Computed values

Task: estimate the RPBE result for monoclinic InRh2Ca2(11-1) surface [C2/c] (remark: on (11−1), next to Ca and Rh).
Answer: RPBE activation energy for N2* dissociation 2.39 eV, activation barrier E_a for dissociating gaseous N2 on the surface, calculated with the RPBE functional 1.66 eV, dissociative chemisorption energy of N2 with fragments on neighbouring sites at the RPBE level 0.18 eV and RPBE transition-state energy for N2 dissociation 1.66 eV